First-principles data

| formula | space group | theory | result |
|---|---|---|---|
| Ni$_2$HfSb | P6$_3$/mmc | r²SCAN | real part of the dielectric function at 633 nm 11; ε$_2$ at 633 nm 17 |
| AcMg$_2$TaN$_4$ | Pmn2$_1$ | r²SCAN | V$_{zz}$(Ta) 15.0 ×10²¹ V/m²; η of the EFG at Ta 0.78; modulus of the tantalum nuclear quadrupole coupling e²Qq/h 1149 MHz; frequency of the uppermost Ta NQR line 230 MHz |
| SrV$_4$O$_{10}$ | Cm | r2SCAN+U and HSE06 | maximum thickness-shear electromechanical coupling coefficient k² 6.9 %; maximum clamped-film piezoelectric constant e$_{31}$,f 1.64 C m⁻²; (e$_{31}$,f²/ε)_max 7.9 GPa |
| K$_6$ZnBi$_5$ | Pmmn | r2SCAN+rVV10, at 300 K with vibrations | phonon-corrected volume V at 300 K from the r2SCAN meta-GGA 40.81 Å^3/atom |